compound, symmetry, functional, specific heat c at T = 300 K [J/(g K)]
strontium aluminate, P21, r²SCAN, 0.599
barium manganese telluride (Ba2MnTe3), Pnma, r2SCAN+rVV10, 0.209
BaCr2O4, Pmmn, r2SCAN+U, 0.442
ordered Sn0.25Ge0.75O2, Immm, r²SCAN, 0.456
thortveitite (Sc2Si2O7), C2/m, r²SCAN, 0.709
scandium iridium oxide (Sc2IrO6), P42/mnm, r²SCAN, 0.452